Ir1 Sc2 Y1 [Cmcm] was studied in DFT-r2SCAN, where its formation energy relative to the convex hull equals 61 meV/atom, its cohesive energy of the solid equals 5.44 eV atom⁻¹, its electronic density of states at the Fermi level N(EF) equals 1.15 per eV per atom, its γ_bare equals 10.80 mJ/(mol K²), its density ρ equals 6.64 g/cm^3 and its formation energy with SOC equals -0.609 eV atom⁻¹.
Al1 Mg1 O4 Sc1 [P2/m] was studied in a learned potential, quasi-harmonic to first order, at constant pressure, without any electrons' part, on a structure that the potential relaxed and DFT didn't, where its heat capacity at constant pressure at 300 K by a learned potential equals 122.5 J/(mol K).
Mn1 Sc2 [I4/mmm] was studied in DFT-r2SCAN, where its formation energy relative to the convex hull equals 49 meV/atom, its cohesive energy of the solid equals 3.78 eV atom⁻¹, its electronic density of states at the Fermi level N(EF) equals 0.91 per eV per atom, its γ_bare equals 6.42 mJ/(mol K²) and its density ρ equals 3.74 g/cm^3.
La3 O1 Zn1 [Cmcm] was studied in r2SCAN+rVV10, where its formation energy relative to the convex hull equals 37 meV/atom, its cohesive energy of the solid equals 4.80 eV atom⁻¹, its electronic density of states at the Fermi level N(EF) equals 0.66 per eV per atom, its γ_bare equals 7.85 mJ/(mol K²) and its density ρ equals 6.69 g/cm^3.
Nb3Mo4 [R-3] was studied in DFT-r2SCAN, where its formation energy relative to the convex hull equals 10 meV/atom, its cohesive energy of the solid equals 6.10 eV atom⁻¹, its electronic density of states at the Fermi level N(EF) equals 0.54 per eV per atom, its γ_bare equals 8.96 mJ/(mol K²) and its density ρ equals 9.51 g/cm^3.
Sc3 Se4 [Cmmm] was studied in DFT-r2SCAN, where its formation energy relative to the convex hull equals 0.0 meV/atom, its cohesive energy of the solid equals 5.13 eV atom⁻¹, its electronic density of states at the Fermi level N(EF) equals 0.29 per eV per atom, its γ_bare equals 4.83 mJ/(mol K²) and its density ρ equals 4.70 g/cm^3.
Ca1 Mg2 Sn2 [P4/nmm] was studied in DFT-r2SCAN, where its formation energy relative to the convex hull equals 77 meV/atom, its cohesive energy of the solid equals 2.80 eV atom⁻¹, its electronic density of states at the Fermi level N(EF) equals 0.13 per eV per atom, its γ_bare equals 1.50 mJ/(mol K²), its density ρ equals 4.04 g/cm^3 and its formation energy with SOC equals -0.398 eV atom⁻¹.
C4 Ti1 V3 [Pm-3m] was studied in DFT-r2SCAN, where its average linear thermal expansion coefficient at 300 K equals 6.874 ppm/°C, its overall Grueneisen parameter (T = 300 K) equals 1.975, its molar heat capacity at constant pressure and 300 K equals 142.72 J/(mol K) and its standard entropy at 298.15 K equals 112.08 J/(mol K).
Within PET-OMAD-S (machine-learned potential), Ca1 N2 Zr1 [R-3m] is found to have a lowest optical phonon frequency at Γ (imaginary shown as negative) of 143.1 cm⁻¹, an average linear thermal expansion coefficient at 300 K of 8.849 ppm/°C, a linear thermal expansion coefficient perpendicular to the c axis at 300 K of 11.62 ppm/°C, a linear expansion coefficient α∥c at 300 K of 3.305 ppm/°C, an overall Grueneisen parameter (T = 300 K) of 1.717 and a molar heat capacity at constant pressure and 300 K of 80.36 J/(mol K).
Ce3 N8 Pm4 Y1 [R-3m] was studied in DFT-r2SCAN, where its formation energy relative to the convex hull equals 6 meV/atom, its electronic density of states at the Fermi level N(EF) equals 0.44 per eV per atom, its γ_bare equals 16.6 mJ/(mol K²), its density ρ equals 7.70 g/cm^3 and its net magnetisation (Pm-4f moments not included) equals 0.00 μB per formula unit.
V8Os [I4/mmm] was studied in DFT-r2SCAN, where its formation energy relative to the convex hull equals 13 meV/atom, its cohesive energy of the solid equals 5.25 eV atom⁻¹, its electronic density of states at the Fermi level N(EF) equals 1.23 per eV per atom, its γ_bare equals 26.19 mJ/(mol K²), its density ρ equals 8.32 g/cm^3 and its formation energy with SOC equals -0.193 eV atom⁻¹.
YSiTe3 [P-31m] was studied in r2SCAN+rVV10, where its S_vib(50 K) equals 35.0 J/(mol K), its S_vib(100 K) equals 84.5 J/(mol K), its S_vib(200 K) equals 153.5 J/(mol K), its S_vib(298 K) equals 199.0 J/(mol K), its S_vib(600 K) equals 283.0 J/(mol K) and its S_vib(1000 K) equals 346.0 J/(mol K).
C1 Sb2 Ti4 [I4/mmm] was studied in PBEsol+DMFT, where its γ equals 21.791 mJ/(mol K²).
Co3 Rh1 [Imm2] was studied in PBEsol+DMFT, where its γ equals 48.24 mJ/(mol K²).
N1 Ni1 Zr2 [Cmcm] was studied in DFT-r2SCAN, where its formation energy relative to the convex hull equals 56 meV/atom, its cohesive energy of the solid equals 6.35 eV atom⁻¹, its electronic density of states at the Fermi level N(EF) equals 0.48 per eV per atom, its γ_bare equals 4.52 mJ/(mol K²) and its density ρ equals 7.37 g/cm^3.
Mo1 Pd1 Pt1 [Pnma] was studied in DFT-r2SCAN, where its formation energy relative to the convex hull equals 3 meV/atom, its cohesive energy of the solid equals 5.39 eV atom⁻¹, its electronic density of states at the Fermi level N(EF) equals 0.65 per eV per atom, its γ_bare equals 4.59 mJ/(mol K²), its density ρ equals 14.71 g/cm^3 and its formation energy with SOC equals -0.247 eV atom⁻¹.
Within DFT-r2SCAN, W6Co6C [Fd-3m] is found to have a S_vib(50 K) of 29 J/(mol K), a S_vib(100 K) of 116 J/(mol K), a S_vib(200 K) of 272 J/(mol K), a S_vib(298 K) of 384 J/(mol K), a S_vib(600 K) of 597 J/(mol K) and a S_vib(1000 K) of 759 J/(mol K).
C5 Si7 [P31m] was studied in DFT-PBEsol, where its average high-frequency dielectric constant equals 9.319, its average linear thermal expansion coefficient at 300 K equals 2.487 ppm/°C, its overall Grueneisen parameter (T = 300 K) equals 0.635, its molar heat capacity at constant pressure and 300 K equals 183.6 J/(mol K), its standard entropy at 298.15 K equals 129.7 J/(mol K) and its n_avg (long-wavelength limit, mean over directions) equals 3.053.
Within DFT-r2SCAN, Eu1 Mo1 O6 Sr2 [C2/m] is found to have a formation energy relative to the convex hull of 12 meV/atom, a cohesive energy of the solid of 5.74 eV atom⁻¹, an electronic density of states at the Fermi level N(EF) of 0.30 per eV per atom, a γ_bare of 7.1 mJ/(mol K²) and a density ρ of 5.98 g/cm^3.
Co2 Ir1 Ta2 [P4/mbm] was studied in DFT-r2SCAN, where its formation energy relative to the convex hull equals 21 meV/atom, its cohesive energy of the solid equals 6.82 eV atom⁻¹, its electronic density of states at the Fermi level N(EF) equals 0.37 per eV per atom, its γ_bare equals 4.40 mJ/(mol K²), its density ρ equals 15.91 g/cm^3 and its formation energy with SOC equals -0.336 eV atom⁻¹.
Within r2SCAN+rVV10, K8TiAs4 [Fd-3m] is found to have a S_vib(50 K) of 77 J/(mol K), a S_vib(100 K) of 217 J/(mol K), a S_vib(200 K) of 412 J/(mol K), a S_vib(298 K) of 536 J/(mol K), a S_vib(600 K) of 759 J/(mol K) and a S_vib(1000 K) of 923 J/(mol K).
Fe2 Mo1 N1 Zn1 [P4/mmm] was studied in DFT-r2SCAN, where its formation energy relative to the convex hull equals 137 meV/atom, its cohesive energy of the solid equals 4.34 eV atom⁻¹, its electronic density of states at the Fermi level N(EF) equals 0.53 per eV per atom, its γ_bare equals 6.20 mJ/(mol K²) and its density ρ equals 8.00 g/cm^3.
Al8 La1 Mn4 [I4/mmm] was studied in DFT-r2SCAN, where its S_vib(50 K) equals 14 J/(mol K), its S_vib(100 K) equals 77 J/(mol K), its S_vib(200 K) equals 221 J/(mol K), its S_vib(298 K) equals 330 J/(mol K), its S_vib(600 K) equals 545 J/(mol K) and its S_vib(1000 K) equals 707 J/(mol K).
Cu3 Rh1 Sc4 [Pmmm] was studied in DFT-r2SCAN, where its formation energy relative to the convex hull equals 8 meV/atom, its cohesive energy of the solid equals 4.62 eV atom⁻¹, its electronic density of states at the Fermi level N(EF) equals 0.69 per eV per atom, its γ_bare equals 13.04 mJ/(mol K²) and its density ρ equals 5.83 g/cm^3.